Computed values

Calculations on cubic NaOsAlH₆ in F4̄3m with r²SCAN+rVV10 yield a net magnetization of 0.00 μB/atom.
With r²SCAN+U, we obtain for monoclinic MnVO₃ in Cc a volume of 10.4 Å^3/atom.